Calculated properties

Ca2Pd5InAl2 (space group P4/mbm) by r2SCAN meta-GGA → density of electronic states at ε<sub>F</sub> 0.36 per eV per atom
CsCuICl<sub>6</sub> (space group P1) by HSE06 hybrid DFT → calculated E<sub>g</sub> 2.60 eV
Pm-3m NiAl(111) on R-3m Sr3P2O8(0001) by r²SCAN+rVV10 → minimum distance across the interface d<sub>min</sub> 2.07 angstrom, interface dipole 2.33 eV
Sc2ZrN3 (space group Immm), temperature: 1600 by PET-MAD, by classical dynamics → mean α<sub>L</sub> (300–1600 K) from uMLIP molecular dynamics 9.8 ppm/°C
BaCaO2 (space group Pnma), K replacing Ba, Δμ at the growth limit of lowest defect ΔH_f by r²SCAN with HSE06 band edges (remark: further charges may be stable) → formation energy at the VBM for charge state -1 1.33 eV
Bi2(CO3)3 (space group I213), (111) surface, ending in 3 O over 3 O and 3 O, from the bulk band edges by HSE06 hybrid DFT → surface electron affinity χ 2.96 eV
B2 RhAl (space group Pm-3m) by LAK → calculated E<sub>g</sub> 0.00 eV
La<sub>2</sub>In<sub>2</sub>Ga (space group C2/m) by r2SCAN meta-GGA → number of electrons in occupied 5d states per La atom 2.0, La 5d-band center vs. E<sub>F</sub> (occupied states) -1.55 eV, number of electrons in occupied 4f states per La atom 0.1, La 4f-band center vs. E<sub>F</sub> (occupied states) -1.10 eV, number of electrons in occupied 5s states per In atom 1.1, In 5s-band center vs. E<sub>F</sub> (occupied states) -5.52 eV